With r²SCAN+rVV10, we obtain for NaAlGe2Se2 [R3m, no. 160] a cell volume V (hexagonal axes, 18 atoms) of 439.9 Å³.

With MACE-MPA-0 (machine-learned potential), we obtain for ScBiO2Se [I4mm] a unit cell volume (Z = 2) of 172.1 Å³.

With PBEsol, we obtain for NiAg2CuAl4 [P3m1, no. 156] a unit cell volume (8 atoms) of 119.0 Å³.

With PBEsol, we obtain for L12 MnPt3 [Pm-3m, no. 221] a cell volume V of 58.28 Å³ and a number of atoms in the cell of 4.